Within r2SCAN meta-GGA, manganese distannide (I4/mcm, no. 140) is found to have a L* (CIELAB colour) of 85, a CIELAB a* of 0.00, a CIELAB b* of 5 and a CIELAB chroma C* of 5.